Computed values

NbMnCl$_6$ [C2/c]; r2SCAN+U+rVV10; CB effective mass m$_n$* within the layers 6.9 m₀; electron DOS effective mass 6.1 m₀; N$_C$ (300 K) 3.8e+20 cm^-3; energy offset of the next same-spin conduction band 0.00 eV; spin splitting between the conduction band edges 0.42 eV; hole effective mass m$_h$* 7.2 m₀
C$_{10}$H$_{12}$AgF$_3$N$_2$O$_2$ [P$\bar{1}$]; r2SCAN+rVV10; CB effective mass m$_n$* within the layers 11 m₀; electron DOS effective mass 7.1 m₀; N$_C$ (300 K) 4.7e+20 cm^-3; energy offset of the second conduction band from the first 0.16 eV; hole effective mass m$_h$* 3.5 m₀; hole mass m$_h$ along the layers 2.3 m₀